First-principles data

compound  symmetry  system  method  remark  result
Sn4CdS2Te3  I4/mmm  -  BEEF-vdW  doubtful: it includes the strain energy of another functional's geometry  energy of formation -0.31 eV per atom
Ga4Zn2Pd2Mg3  P-3m1  -  r2SCAN  -  reflectance (450 nm) 68 %; reflectance (550 nm) 61 %; reflectance (633 nm) 63 %; reflectance (650 nm) 67 %
V3ZrC4  Pmmm  -  PBEsol  -  lowest optical phonon at the zone centre (negative if imaginary) 87.78 cm⁻¹
YCu2GaSi  I4mm  -  r2SCAN  -  electrons per atom (filled shells, Ga 4p) 2.6; band centre from the Fermi level (filled shells, Ga 4p) -2.98 eV; electrons per atom (filled shells, Si 3p) 3.2; band centre from the Fermi level (filled shells, Si 3p) -3.38 eV
Mo3V2Ta3  Immm  -  r2SCAN  metallic, and in good metals electrons carry most of the heat  bulk over shear modulus 2.61; longitudinal sound speed 5.28 km/s; transverse sound speed 2.66 km/s; mean sound speed 2.98 km/s; Debye temperature 353 K; minimum lattice thermal conductivity 0.93 W/(m K)
Fe5Pt6Pd  Cmmm  -  EAM (force field)  -  bulk modulus 230 GPa
ruthenarsenite (ruthenium monoarsenide)  -  (1 0 0) face, outermost layer half a plane of Ru, subsurface As  r2SCAN  -  surface energy 2.04 J/m²
Sr2Rh3Ir2B4  Fmmm  -  r2SCAN  -  volume 14.3 Å³ per atom
Ag2GeS2Te  Imm2  (010) surface, 17.8 Å film  r2SCAN+D3(BJ)  -  surface electron affinity 4.64 eV
Al2B4N3P3  C222  ε_[100] = -1.5%, uniaxial  r2SCAN  -  volume 10.2 Å³ per atom
RbAg2Be2F7  R32  -  r2SCAN shifted to the HSE06 gap  -  refractive index at 589 nm (across c) 1.52; refractive index at 589 nm (along c) 1.50
BiLa6As2Se3  C2/m  -  r2SCAN+rVV10  -  elastic constant (C44) 71.7 GPa; elastic constant (C55) 31.4 GPa; elastic constant (C66) 27.3 GPa; elastic constant (C15) 20.8 GPa; elastic constant (C25) -10.4 GPa; elastic constant (C35) -7.7 GPa